Within r2SCAN+rVV10, Ba2ScGaSe5 (space group Cmc21) (at 300 K) is found to have a median speed (heat carriers along the best direction) of 1.4 km/s and a median lifetime (heat carriers along the best direction) of 9.7 ps.

GeP (space group R-3m) (at 300 kelvin) was studied in r2SCAN+rVV10, where its median speed (heat carriers along the worst direction) equals 1.9 km/s and its median lifetime (heat carriers along the worst direction) equals 460 ps.

Within r2SCAN, TaInO4 (space group C2/m) (at 300 kelvin) is found to have a median speed (heat carriers along the best direction) of 2.3 km/s and a median lifetime (heat carriers along the best direction) of 8.5 ps.